LiAg2ScF6 (P21/c) was studied in r²SCAN + SOC, where its valence spin splitting equals 0.00 meV, its valence spin splitting coefficient α equals 0.00 eV Å, its conduction spin splitting equals 0.00 meV and its conduction spin splitting coefficient α equals 0.00 eV Å. Within r²SCAN + SOC, rhombohedral TlAcSe2O6 (R-3, rhombohedral) is found to have a valence spin splitting of 0.00 meV, a valence spin splitting coefficient α of 0.00 eV Å, a conduction spin splitting of 0.00 meV and a conduction spin splitting coefficient α of 0.00 eV Å. Within r²SCAN + SOC, monoclinic AlBi2S4Cl (C2/m, monoclinic) is found to have a valence spin splitting of 0.00 meV, a valence spin splitting coefficient α of 0.00 eV Å, a conduction spin splitting of 0.00 meV and a conduction spin splitting coefficient α of 0.00 eV Å. Within r²SCAN + SOC, SiSe (Cmc21) is found to have a valence spin splitting of 19 meV, a conduction spin splitting of 0.00 meV and a conduction spin splitting coefficient α of 0.11 eV Å. orthorhombic AlSr3Sb3 (Pnma, orthorhombic) was studied in r²SCAN + SOC, where its valence spin splitting equals 0.00 meV, its valence spin splitting coefficient α equals 0.00 eV Å, its conduction spin splitting equals 0.00 meV and its conduction spin splitting coefficient α equals 0.00 eV Å. tetragonal ZnP4 (zinc tetraphosphide) (P4_12_12, tetragonal) was studied in r²SCAN + SOC, where its valence spin splitting equals 7 meV and its conduction spin splitting equals 4 meV. Within r²SCAN + SOC, Hf15SiO32 (P1) is found to have a valence spin splitting of 0.00 meV, a conduction spin splitting of 22 meV and a conduction spin splitting coefficient α of 0.08 eV Å. Within r²SCAN + SOC, orthorhombic C7H7CuINO (P2_12_12_1, orthorhombic) is found to have a valence spin splitting of 0.00 meV and a conduction spin splitting of 0.00 meV.